formula; symmetry; theory; result
LaHf3As4; P63/mmc; r²SCAN+rVV10; "volume of the conventional unit cell (16 atoms) 347.8 Å³; volume per atom 21.74 Å³"
Ta2VC3; P4/mmm; PET-OMat-S (machine-learned potential); conventional cell volume (12 atoms) 127.6 Å³
RbInZrBr6; P-31c; r²SCAN+rVV10; "unit cell volume 676.6 Å³; number of formula units Z 2"
V2Ga3; C2/m; r²SCAN; "volume of the unit cell 142.6 Å³; number of formula units Z 2"
Ba2Mg2CuAg; Imma; PET-MAD-S 1.6 (machine-learned potential); conventional cell volume (Z = 4) 727.8 Å³
Y4AsP2Se; P2/m; MACE-MPA-0 (machine-learned potential); "unit cell volume 189.1 Å³; number of atoms in the cell 8"
LaIrSn3; I4mm; revTPSS; "conventional cell volume 246.8 Å³; number of atoms in the cell 10"
Sn3TeSeI2; Cm; OFR2; unit cell volume (Z = 2) 488.4 Å³